Simulation summary

Compound & Space group & System & Functional & Remark & Result \\
\hline
half-Heusler niobium iron antimonide & - & Se$_{\mathrm{Sb}}$ defect, at the allowed chemical potentials that minimize its formation energy & r2SCAN with HSE06 band edges & - & ΔE$_f$(q = +1) with the Fermi energy at the VBM 0.65 eV; ΔE$_f$(q = 0) with the Fermi energy at the VBM 1.91 eV \\
4H-SiC & P63mc & B on C's site, site 2a at 0 0 0.19, in the growth that favours it most & r2SCAN with HSE06 band edges & - & defect formation energy at mid-gap 1.32 eV \\
FeTiNb & Imma & - & rMS-RPBEl & doubtful: it relaxed to a cell whose proportions differ from the given one's by over 8% & net magnetic moment μ 0.14 μB/atom \\
TiLi$_2$S$_3$ & C2/m & - & r2SCAN meta-GGA & - & convex hull distance ΔE$_{hull}$ 0.0 meV/atom; E$_{coh}$ 4.34 eV per atom; calculated density 2.66 g/cm^3 \\
Co$_2$Nd$_2$SiC & Immm & - & r2SCAN meta-GGA & - & number of electrons in occupied 5d states per Nd atom 2.1; neodymium 5d band centre (filled states only, Fermi level at zero) -2.47 eV; number of electrons in occupied 3d states per Co atom 7.9; cobalt 3d band centre (filled states only, Fermi level at zero) -2.18 eV; number of electrons in occupied 3p states per Si atom 3.1; silicon 3p band centre (filled states only, Fermi level at zero) -3.12 eV \\
Ga$_8$Cu$_2$Pd & C2/m & - & r2SCAN meta-GGA & - & number of electrons in occupied 4p states per Ga atom 2.0; gallium 4p band centre (filled states only, Fermi level at zero) -4.18 eV \\
V8Fe & I4/mmm & - & r2SCAN + spin-orbit coupling & - & total spin magnetisation (μ₀M_spin) 0.20 T \\
CuRh$_2$Mg$_3$ & P4/mmm & - & r2SCAN meta-GGA & - & interband contribution to ε$_2$ at 0.5 eV 44; interband contribution to ε$_2$ at 0.75 eV 40; interband contribution to ε$_2$ at 1 eV 47; interband contribution to ε$_2$ at 1.25 eV 32; interband contribution to ε$_2$ at 1.5 eV 23; interband contribution to ε$_2$ at 2 eV 16 \\
Cd$_5$Li$_2$O$_5$ & Amm2 & (010) slab & r2SCAN meta-GGA & - & specific surface energy 0.83 J/m2 \\
chalcopyrite zinc silicon nitride & - & temp. 600 K & r2SCAN meta-GGA & - & median mean free path Λ of thermal energy carriers 200 nm; median group velocity v$_g$ of the heat carriers 4.9 km s⁻¹; thermal-conductivity-weighted median phonon lifetime 32 ps \\
LiSiB & F$\bar{4}$3m & - & r2SCAN shifted to the HSE06 gap & - & long-wavelength refractive index 3.16; electronic contribution to the dielectric constant 9.97; refractive index at 589 nm 3.41; direct absorption onset at α = 1 μm⁻¹ 3.13 eV; computed onset–gap separation (E$_{onset}$ − E$_{gap}$) 2.45 eV; direct absorption onset at α = 10 μm⁻¹ 3.30 eV \\
MoSc$_2$O$_6$ & I$\bar{4}$2m & - & PBEsol+SOC & - & directionally averaged hole effective mass (harmonic mean) 1.889 m₀ \\
zircon-type ZrSiO$_4$ & - & Y$_{\mathrm{Zr}}$–Al$_{\mathrm{Si}}$ center & HSE06 hybrid DFT & the host may rearrange around Al_Si–Y_Zr(+1) & charge-state transition level (+/0) referenced to the VBM 0.10 eV; donor ionization energy (+/0) 6.35 eV \\
AgLa$_3$SiS$_7$ & P6$_3$ & - & r2SCAN meta-GGA & - & ordinary index of refraction n$_o$ (E ⊥ c) 2.551; n (E ∥ c) 2.539 \\
C$_9$H$_7$BrO$_2$ & P1 & - & r2SCAN+rVV10 & - & density of states effective mass for electrons 4.9 m₀; effective density of states at the conduction band edge at 300 K 2.7e+20 per cm³; energy separation between the two lowest conduction bands 0.61 eV; hole effective mass m$_p$* 9.9 m₀; hole DOS effective mass 8.8 m₀; N$_v$ at 300 K 6.5e+20 per cm³ \\
V3B3C & Cmcm & - & r2SCAN meta-GGA & - & Drude plasma energy ħΩ_p 3.55 eV; root mean square (RMS) electron velocity on the Fermi surface 3.33 ×10⁵ m/s; ρλ 13.9 ×10⁻¹⁶ Ω m²; min. plasma freq. 2.16 eV; plasma frequency along the direction where it is highest 4.17 eV; best-axis ρλ 10.3 ×10⁻¹⁶ Ω m² \\
NaNi2Mo2O10H3 & C2/m & - & r2SCAN+U & - & heat of formation -1.66 eV per atom \\
TmIn$_3$(110) [Pm$\bar{3}$m]/GaAs(110) [F$\bar{4}$3m] & - & - & r2SCAN+rVV10 with HSE06 band edges & this method failed a lab check: a barrier's change between two metals on one substrate; 4f levels left out & n-type Schottky barrier height 0.767 eV; p-type Schottky barrier height 0.539 eV \\
Mn$_5$Mo$_3$Zr$_2$Hf$_2$ & P$\bar{6}$m2 & double counting: fixed, kelvin: 600 & PBEsol+DMFT at 600 K with a fixed double counting & - & minimum of the magnetic-ion character at the VBM and at the CBM (DMFT, 0 if gapless or if the gap is set by a wide band) 0.00 % \\
ZrFeCoIn & F-43m & Ta substituting for Zr, 12.5% Ta & r2SCAN meta-GGA & - & unit cell dimension a 6.200 Å; average distance from the dopant site to its 8 nearest neighbors 2.623 Å; relative variation of the volume per atom -0.802 % \\
ZnBi$_2$F$_{12}$ & P$\bar{1}$ & - & r2SCAN+rVV10 & - & average Bader volume of Bi 11.7 Å^3; average Bader volume of Zn 8.3 Å^3; average Bader volume of F 14.0 Å^3 \\
ZrHfCa$_2$P$_4$ & P2/m & - & r2SCAN meta-GGA & metallic, and in good metals electrons carry most of the heat & B/G ratio 1.43; speed of sound (longitudinal) 6.00 km s⁻¹; S-wave velocity V$_S$ 3.61 km s⁻¹; average speed of sound 3.99 km s⁻¹; characteristic Debye temperature Θ 430 K; minimal lattice thermal conductivity (k$_{min}$) 0.96 W m⁻¹ K⁻¹ \\
Sn$_2$EuBr$_6$ & R$\bar{3}$m & - & r2SCAN+rVV10 & - & number of electrons in occupied 4p states per Br atom 5.3; bromine 4p band centre (filled states only, Fermi level at zero) -4.55 eV \\
zinc-blende beryllium sulfide & - & Li$_{\mathrm{Be}}$ defect & r2SCAN with HSE06 band edges & further charges may be stable & number of unpaired electrons in the 0 charge state 1; number of unpaired electrons in the -1 charge state 0.00 \\
ZrMgBa$_2$S$_5$ & Cmc2$_1$ & temp. 300 K & r2SCAN+rVV10 & - & 50% quantile of the κ$_L$-weighted phonon frequency distribution 39 1/cm; 90% quantile of the κ$_L$-weighted phonon frequency distribution 112 1/cm \\
TiAl$_4$O$_8$ & C2/m & - & r2SCAN meta-GGA & - & shear modulus G 104 GPa; tensile modulus 263 GPa; negative ratio of transverse to axial strain 0.26; calculated density 3.57 g/cm^3; bulk modulus −V(∂P/∂V) 178 GPa; universal anisotropy factor A$_U$ 0.58 \\
strontium nickel molybdate (Sr$_2$NiMoO$_6$) & I4/m & temperature: 300 & Boltzmann equation in the hybrid HSE06 & - & HSE06-BTE average phonon linewidth normalized by frequency at 300 K 3.92 %; relative coherence contribution to the lattice thermal conductivity at 300 K (BTE, HSE06) 18.70 % \\
cadmium cyanamide (CdCN$_2$) & R$\bar{3}$m & Cd$_{\mathrm{N}}$ defect & r2SCAN with HSE06 band edges & further charges may be stable & zero-phonon line for hole capture in charge state 0 2.00 eV; relaxation energy E$_{rel}$ (hole capture, initial charge 0) 0.65 eV; peak photon energy emitted if hole capture by the 0 charge state is radiative 1.35 eV; spectral width of the emission at T = 300 K (h⁺ capture, initial q = 0) 0.49 eV \\
LiSb3O4Cl2 & Amm2 & +1% biaxial strain in the (100) plane & AM05 & - & cell volume per atom 16.7 Å3/atom \\
Mn$_2$C & I4/mcm & - & DFT (PBEsol) & - & density of states within about 0.2 eV of the Fermi energy 0.992 states/eV per atom; spin polarisation of the electronic states near the Fermi level -8.34 %; max. atomic spin moment m$_s$ 0.279 Bohr magnetons \\
zinc-blende GaP & F-43m & - & r2SCAN+rVV10 & - & net magnetic moment μ 0.00 μB/atom \\
2H-molybdenum disulfide & P6$_3$/mmc & F$_{\mathrm{S}}$ defect & DD-RSH-CAM & - & zero-phonon line (ZPL) for electron capture at q = +1 0.97 eV; d$_{FC}$ (electron capture, initial charge state +1) 0.35 eV; mean energy of the phonons coupled to electron capture by a center of charge +1 18 meV; lower limit of the Huang-Rhys parameter for electron capture at q = +1 19.2; classical ΔE$_b$ for nonradiative electron capture at charge +1 0.27 eV; peak photon energy emitted if electron capture by the +1 charge state is radiative 0.61 eV \\